Calculated properties

With DFT (PBEsol), we obtain for monoclinic Cd4S2SeTe (space group C2, No. 5) a total energy with respect to the P-4m2-ordered phase of -5.533 meV/atom and an orientationally averaged effective hole mass (harmonic average) of 0.206 m_e.
With r2SCAN with HSE06 band edges, we obtain for a Li self-interstitial (Li_i) in half-Heusler AlLiGe (at the allowed chemical potentials that minimize its formation energy) a ΔHf (EF = E_VBM + Eg/2) of 0.36 eV.
Calculations on Zr(PO4)F (space group C2/c) with DFT (r2SCAN) yield a C44 of 16.2 GPa, a C55 of 103 GPa, a C66 of 49.7 GPa, a C15 of -81.1 GPa, a C25 of -3.9 GPa and a C35 of 1.1 GPa.
Calculations on ilmenite-type TaLiO3 (space group R-3, No. 148) with DFT (r2SCAN) yield a constant-volume specific heat (Cv, 298 K) of 0.400 kJ/(kg K).
Calculations on orthorhombic In5Rb9As8 (space group Ccce, No. 68) with r2SCAN+rVV10 yield a compression modulus of 23 GPa.
Calculations on hole-type charge carriers in monoclinic SnCa5Te6 (space group C2/m, No. 12) with HSE06 with spin–orbit coupling yield a S at carrier concentration 1e+18 cm⁻³ and T = 900 K of 744 μV/K, a S at carrier concentration 1e+19 cm⁻³ and T = 900 K of 545 μV/K, a S at carrier concentration 1e+20 cm⁻³ and T = 900 K of 348 μV/K and a S at carrier concentration 1e+21 cm⁻³ and T = 900 K of 151 μV/K.
Calculations on UV2O6 (space group P42/mnm) with r2SCAN+U yield a hole effective mass mh* in the (001) plane of 3.7 m_e and a c-axis hole effective mass of 3.2 m_e.
With hybrid DFT (HSE06), we obtain for Sr3P2S8 (space group R-3c) an ε∞ of 3.88, an index of refraction of 1.97, an optical anisotropy Δn of 0.012, an optical reflectivity at photon energies below Eg of 0.107 and a clamped-ion polarisability of 39.4 Å³ per formula unit.
Calculations on MgOs3B4 (space group Cmcm) with DFT (r2SCAN) yield a C11 of 551 GPa, a C12 of 179 GPa, a C13 of 122 GPa, a C22 of 509 GPa, a C23 of 195 GPa and a C33 of 558 GPa.
With DFT (r2SCAN), we obtain for monoclinic ZnAuY2 (space group Pm, No. 6) a density of states at the Fermi level with spin-orbit coupling of 0.66 per eV per atom.
With r2SCAN+rVV10 with HSE06 band edges, we obtain for Pnma SnSe(100) on Pnma SnS(100) a valence-band edge of SnSe above that of SnS of 0.0727 eV and a conduction-band edge of SnSe above that of SnS of -0.173 eV.
Calculations on cubic AlNi2Mg (space group Fm-3m, No. 225) with DFT (r2SCAN) yield an orientationally averaged coefficient of linear thermal expansion αL at room temperature from fully quasiharmonic r²SCAN calculations of 14.1 ppm/K and a proportion of the positive part of the thermal expansion coefficient α at room temperature cancelled by phonons with Grüneisen parameter γ < 0, from the r2SCAN functional of 0.00 %.
Calculations on hexagonal Al2Rh3Y (space group P6/mmm, No. 191) (same cell size and shape as YCu3Al2) with hybrid DFT (HSE06) yield a computed energy band gap of 0.00 eV.
Calculations on hexagonal Cd3CeP3 (space group P6_3/mmc, No. 194) with DFT (r2SCAN) yield a m*_DOS (electrons) of 14 m_e, a conduction-band effective DOS at room temperature of 1.3e+21 per cm³, a gap to the next-higher conduction band in the same spin channel of 0.00 eV, a mh* (DOS) of 19 m_e, an effective DOS Nv (T = 300 K) of 2.1e+21 per cm³ and an E(VB) − E(VB−1) in the spin channel of the valence-band maximum of 0.00 eV.
Calculations on rhombohedral Ge4Te3Se (space group R3m, No. 160) with r2SCAN+rVV10 yield a formation enthalpy of -0.06 eV atom⁻¹.
With r2SCAN+U shifted to the HSE06 gap, we obtain for triclinic VPO5H (space group P-1, No. 2) a direct absorption onset at α = 1 μm⁻¹ of 2.81 eV, a computed absorption onset relative to the band gap of 0.18 eV, a direct absorption onset at α = 10 μm⁻¹ of 3.95 eV, an α at 589 nm (direct transitions only) of 0.00 per μm and an ideal PCE at 0.5 μm absorber thickness (direct transitions only) of 6.1 %.
Calculations on rhombohedral NbCe6O12 (space group R-3, No. 148) with r2SCAN+U yield a zz component of the Nb electric-field-gradient tensor in its principal axis system of 8.30 ×10²¹ V/m², a quadrupole asymmetry parameter for niobium of 0.00, an absolute value of the nuclear quadrupole coupling constant of niobium of 64.2 MHz and a maximum niobium nuclear quadrupole resonance (NQR) frequency of 10.7 MHz.
Calculations on As substituting for O (site 6 of 8) in LaTiNO2 (space group P1) (6.25% As) with HISS yield a computed energy gap between occupied and unoccupied states of 1.523 eV, a net spin magnetization integrated over the cell of 1 μ_B and a maximum site-projected spin moment of 0.313 μ_B.
Calculations on orthorhombic ZnTm2BaO5 (space group Pnma, No. 62) with DFT (r2SCAN) yield a C11 of 265 GPa, a C12 of 75.0 GPa, a C13 of 108 GPa, a C22 of 327 GPa, a C23 of 72.6 GPa and a C33 of 231 GPa.
Calculations on the (101) facet of tetragonal Cu2GdSi2 (space group I4/mmm, No. 139) (terminated by Gd over Cu and, on the other side, terminated by Cu over Si) with DFT (r2SCAN) yield an average surface formation energy of 1.73 J/m² and an average of the principal surface stresses (mean of both faces, tension positive) of 0.8 N/m.
Calculations on rhombohedral LuNaS2 (space group R-3m, No. 166) (under biaxial strain of +3% in the (0001) plane) with DFT (PBEsol) (remark: without LO-TO splitting) yield a highest optical phonon frequency at Γ of 268 cm^-1.
Calculations on C8H19AlCl2N2 (space group P21) with r2SCAN+rVV10 yield a zz component of the Al electric-field-gradient tensor in its principal axis system of -3.87 ×10²¹ V/m², a quadrupole asymmetry parameter for aluminum of 0.32, an absolute value of the nuclear quadrupole coupling constant of aluminum of 13.7 MHz and a maximum aluminum nuclear quadrupole resonance (NQR) frequency of 4.04 MHz.
Calculations on tetragonal Bi4CsF13 (space group I-4, No. 82) with DFT (r2SCAN) yield an electron eff. mass (ab plane) of 4.3 m_e and an electron effective mass along the c axis of 0.98 m_e.
Calculations on In incorporated on the Cd sublattice (In_Cd) in orthorhombic Cd2MgS3 (space group Imm2, No. 44) with r2SCAN with HSE06 band edges (remark: further charges may be stable) yield an unpaired-spin count for q = +1 of 0.00 and an unpaired-spin count for q = 0 of 1.
Calculations on Mg2Si(110) deposited on RuAl2(111) with r2SCAN+rVV10 with HSE06 band edges yield a valence-band edge of Mg2Si above that of RuAl2 of -0.700 eV and a conduction-band edge of Mg2Si above that of RuAl2 of -0.756 eV.
Calculations on rhombohedral LuRbO2 (space group R-3m, No. 166) with DFT (r2SCAN) yield an average ħω_LO of 59 meV.
With r2SCAN with spin–orbit coupling, we obtain for TeSe2 (space group P21) (remark: The undoped crystal's own electrons and holes change the coefficient by 10 μV/K or more up to 10¹⁸ per cm³ at 900 K, and the second set's often at heavier doping and lower temperature too. Those values hang on the gap, and on giving electrons and holes the same relaxation time. r2SCAN usually makes a gap too narrow. HSE06 gives these bands a gap of 1.25 eV) an intrinsic Seebeck coefficient at 600 K of 199 μV/K and an intrinsic Seebeck coefficient at 900 K of 161 μV/K.
With DFT (r2SCAN), we obtain for tetragonal Ir2FeCr (space group P4/mmm, No. 123) a density of states at the Fermi level with spin-orbit coupling of 0.50 per eV per atom and a cohesive energy with SOC of 5.46 eV atom⁻¹.
With DFT (r2SCAN), we obtain for Sc3RhZn8 (space group R3m) an interband ε2 at 0.5 eV of 83, an interband ε2 at 0.75 eV of 56, an interband ε2 at 1 eV of 36, an interband ε2 at 1.25 eV of 36, an interband ε2 at 1.5 eV of 25 and an interband ε2 at 2 eV of 20.
Calculations on monoclinic ZnVTi4 (space group C2/m, No. 12) with DFT (r2SCAN) (remark: metallic, and in good metals electrons carry most of the heat) yield a bulk modulus divided by modulus of rigidity of 2.32, a longitudinal speed of sound of 5.93 km s⁻¹, a shear wave velocity of 3.10 km s⁻¹, a Debye sound velocity vD of 3.47 km s⁻¹, a characteristic Debye temperature Θ of 407 K and a minimum lattice thermal conductivity κ_min of 1.0 W/(m K).
With r2SCAN with HSE06 band edges, we obtain for a missing Bi atom (V_Bi) in monoclinic BiIr2Ti2As (space group Pm, No. 6) (position 1a, x/a = 0.49, y/b = 0, z/c = 0.01) a full width at half maximum of the emission band at room temperature for electron capture at charge 0 of 0.18 eV.
With DFT (r2SCAN), we obtain for monoclinic In2Ba3Ge4 (space group C2/m, No. 12) an electronic density of states at the Fermi level N(EF) of 0.44 per eV per atom.